First-principles data

Compound  Symmetry  Theory  Remark  Result
WGeSi  No. 189  PET-OMat-S (machine-learned potential)  doubtful: the cell is unstable against strain in DFT  elastic constant C11 229.7 GPa; elastic constant C12 176.4 GPa; elastic constant C13 99.09 GPa; elastic constant C33 230.2 GPa; elastic constant C44 -124.6 GPa
YRh2Zn2  No. 127  r²SCAN  -  reflectance (450 nm) 53 %; reflectance (550 nm) 53 %; reflectance (633 nm) 54 %; reflectance (650 nm) 55 %